Q: What does WC give for tetragonal TiNbO4 (I-4m2, No. 119)?
A: The net magnetic moment is 0.58 μB per formula unit.

Task: estimate the r2SCAN+U+rVV10 result for monoclinic Cr2CuO7 (P2_1, No. 4) (remark: the magnetic order is undecided).
Answer: total magnetic moment 1.0 μB per formula unit

Task: estimate the r²SCAN result for cubic InPdY4 (F-43m, No. 216).
Answer: net magnetic moment 0.60 μB/formula unit

Task: estimate the r2SCAN+rVV10 result for rhombohedral SnZnLi5Sb (R3m, No. 160).
Answer: total magnetic moment 0.00 μB/formula unit

Task: estimate the r2SCAN+rVV10 result for orthorhombic La4N3F (Cmmm, No. 65).
Answer: magnetic moment 0.00 μB/formula unit

Q: What does r2SCAN+rVV10 give for trigonal Bi2Sb (P-3m1, No. 164)?
A: The magnetic moment is 0.00 μB per formula unit.

Task: estimate the r²SCAN result for orthorhombic Zn2NiMnHfGe4 (Amm2, No. 38).
Answer: total spin moment 0.14 μB per formula unit

Q: What does r2SCAN+U+rVV10 give for trigonal VSnKCl6 (P312, No. 149)?
A: The total magnetic moment is 2.00 μB/formula unit.